Computed values

| formula | symmetry | system | method | result |
|---|---|---|---|---|
| alpha-cristobalite SiO2 | - | positive charge carriers (holes) | HSE06+SOC | Seebeck coefficient S at T = 600 K and doping concentration 1e+18 cm⁻³ 754 μV/K; Seebeck coefficient S at T = 600 K and doping concentration 1e+19 cm⁻³ 556 μV/K; Seebeck coefficient S at T = 600 K and doping concentration 1e+20 cm⁻³ 363 μV/K; Seebeck coefficient S at T = 600 K and doping concentration 1e+21 cm⁻³ 200 μV/K |
| Mg3Zn16AlO(OH)20F19 | P1 | - | DFT-r2SCAN | energy relative to competing phases 15 meV per atom |